Computed values

Task: estimate the GGA-PBE result for trigonal Si₂CGe (space group P3m1, no. 156).
Answer: unit cell volume (Z = 1) 62.22 Å³

Q: What does GGA-PBE give for rhombohedral ZrTiN₂ (space group R3̄m, no. 166)?
A: The volume of the conventional unit cell (hexagonal axes, 12 atoms) is 130.4 Å³.

Task: estimate the MS2 result for zincblende boron monophosphide.
Answer: unit cell volume (8 atoms) 92.43 Å³

Q: What does r²SCAN give for LaFe3CoB4 (space group Pc)?
A: The unit-cell volume is 195.7 Å³ and the number of formula units Z is 2.

Task: estimate the PET-MAD-S 1.6+D3(BJ) (machine-learned potential) result for trigonal Ag₂LiCl₂Br (space group P3m1, no. 156).
Answer: unit cell volume (6 atoms) 123.0 Å³ and volume per atom 20.51 Å³

Task: estimate the r²SCAN+rVV10 result for C6H4F8N2O6 (space group P-1).
Answer: volume of the unit cell (26 atoms) 263.7 Å³

Task: estimate the HSE result for cubic TiPtZnIn (space group F4̄3m, no. 216).
Answer: volume of the conventional unit cell 264.2 Å³, number of formula units Z 4 and volume per atom 16.51 Å³

Q: What does GGA-PBEsol give for hexagonal PbSn (space group P6̄m2, no. 187)?
A: The volume of the unit cell (Z = 2) is 151.2 Å³.

Q: What does r²SCAN+U+rVV10 give for monoclinic nickel(II) niobate (space group C2/c, no. 15)?
A: The cell volume is 512.3 Å³ and the number of atoms in the cell is 36.

Task: estimate the r²SCAN result for rhombohedral CsLuTa₂O₇ (space group R3, no. 146).
Answer: unit cell volume (hexagonal axes, 33 atoms) 697.0 Å³

Task: estimate the GGA-PBEsol result for orthorhombic CaNb₂O₅ (space group Pmmn, no. 59).
Answer: unit-cell volume 216.4 Å³ and number of formula units Z 2

Q: What does HSE03 give for cubic CeSn (space group Pm3̄m, no. 221)?
A: The unit cell volume is 60.19 Å³ and the number of atoms in the cell is 2.